Simulation summary

tetragonal Au2RhNi in P4mm
functional: r2SCAN
nearest neighbours (Ni–Rh): 2.51 Å
nearest neighbours (Ni–Au): 2.69 Å
nearest neighbours (Au–Au): 2.80 Å

YAuGa6 in P4/mmm
functional: r2SCAN
reflectance (450 nm): 64 %
reflectance (550 nm): 61 %
reflectance (633 nm): 63 %
reflectance (650 nm): 63 %

tetragonal AlNi4Ca2Si3 in P-4m2
functional: r2SCAN
unscreened plasma energy of free electrons: 4.69 eV
least unscreened plasma energy over polarisations: 3.87 eV
lowest plasmon: 16.22 eV
plasmonic quality −ε1/ε2 at 633 nm: 0.50
sunlight absorbed by an opaque piece: 34 %
daylight through a 10 nm film: 38 %

quartz (SiO2) in P3_221, zirconium–hafnium complex (Zr_Si–Hf_Si)
functional: HSE06
binding energy (positive if they attract) (Fermi level at the valence band's top): 0.41 eV
binding energy (positive if they attract) (Fermi level at mid-gap): -0.26 eV
binding energy (positive if they attract) (Fermi level at the conduction band's bottom): 0.24 eV
binding energy (positive if they attract) (between neutral defects): -0.26 eV

cubic AgPdBa2 in Fm-3m
functional: r2SCAN
absorption of a small sphere in water (400 to 700 nm): 18 μm²/μm³
absorption of a small sphere in water (700 to 1350 nm): 10 μm²/μm³

orthorhombic Hg2Tm5Te2 in Cmce
functional: Meep, on r²SCAN
wire-grid extinction ratio at 365 nm: 16.8 dB
wire-grid transmittance at 365 nm: 68 %

tetragonal ordered Hf0.2Zr0.8C in I4/mmm
functional: r2SCAN
shear modulus: 176 GPa
Young's modulus: 423 GPa

tetragonal AgPdY2 in P4/mmm
functional: HSE06
density of states within about 0.2 eV of the Fermi level: 0.645 states/eV per atom
mean Fermi velocity: 5.891 10⁵ m/s

monoclinic RhCuS2 in P2_1/m
functional: HSE06
computed least direct gap: 2.02 eV
computed band gap with spin-orbit coupling: 1.60 eV

trigonal Mg2BaSb2 in P-3m1, magnesium-on-barium antisite defect (Mg_Ba), in the growth regime where the defect forms most readily
functional: r²SCAN+rVV10 with HSE06 band edges
formation energy with Fermi level in mid gap: 0.64 eV

tetragonal Ta2Ba3N5F2 in I4/mmm
functional: r2SCAN
unscreened plasma energy of free electrons: 2.15 eV
least unscreened plasma energy over polarisations: 0.05 eV
lowest plasmon: 13.09 eV
interband onset: 0.88 eV
sunlight absorbed by an opaque piece: 76 %
daylight through a 10 nm film: 66 %

Hf2As2TeS in Imm2
functional: r2SCAN
states at the Fermi level: 0.083 per eV per atom

SiGe in R-3m, -1.5% biaxial strain in the (0001) plane
functional: r2SCAN
lattice constant a: 3.865 Å
lattice constant c: 19.33 Å
density: 4.012 g/cm³
mean distance to the nearest neighbour: 2.378 Å
shortest distance from Ge to its first shell of neighbours: 2.398 Å
longest distance from Ge to its first shell of neighbours: 2.400 Å

Sb2Te3 (0001) grown on cubic GeTe (111)
functional: r²SCAN+rVV10
work of separation: 0.49 J/m²
shortest distance across: 3.13 Å

NaPtF6 in R-3
functional: r2SCAN
site moments (Pt): 0.39 μB
site moments (F): 0.07 μB

ZrNbW2N4 in P-6m2
functional: r2SCAN
volume: 10.7 Å³ per atom